DFT results

| crystal | space group | functional | solar-weighted absorptance of an optically thick sample [%] | visible light transmission (VLT) through a 10 nm film [%] | hyperbolic spectral bandwidth Δ(ħω) [eV] | average interband ε₂ between 800 and 2500 nm |
|---|---|---|---|---|---|---|
| BiPRh | No. 14 | r2SCAN meta-GGA | 47 | 15 | 0.00 | 22 |